rhombohedral CuGeAsTe in R3m was studied in the Boltzmann equation for a metal (on r2SCAN's electron-phonon coupling, with PBEsol's spin-orbit correction), where its r2SCAN electron mean free path at 300 K, including any spin-orbit correction equals 8.4 nm, its ρph(300 K) from r2SCAN with any SOC correction equals 55.04 μΩ·cm, its electrical resistivity of a square nanowire 8 nm wide at 300 K (r2SCAN, with any SOC correction) equals 94.0 μΩ·cm, its Drude transport lifetime τtr at T = 300 K equals 15.4 fs, its maximum-to-minimum directional resistivity ratio from r2SCAN with any spin-orbit coupling correction equals 1.49 and its electrical resistivity due to phonon scattering at 300 K in the direction of highest conductivity (r²SCAN plus any spin-orbit coupling correction) equals 48.97 μΩ·cm.